According to r2SCAN+rVV10 shifted to the HSE06 gap, monoclinic K$_3$PaV$_2$Se$_6$ (C2/m) has a theoretical onset above band gap of 0.02 eV, an onset of direct absorption at 10 per μm of 2.60 eV, a direct absorption at 589 nm of 0.00 per μm and an efficiency of an ideal solar cell 0.5 μm thick by direct absorption of 16.1 %.

According to SCAN+rVV10, rhombohedral Ba$_3$Ca$_3$Bi$_2$SbH$_3$ (R32) has an energy of formation of -0.91 eV per atom.

At the r2SCAN+rVV10 with HSE06 band edges level, the AgAlTe$_2$(101) (I$\bar{4}$2d)/Bi$_2$O$_2$Te(101) (I4/mmm) interface shows a valence offset (film less substrate) of 0.18 eV.

At the MACE-MPA-0 (machine-learned potential) level, tetragonal dinickel germanide (P4/nmm) (-1% biaxial strain parallel to (001)) shows a volume of 12.3 Å³ per atom.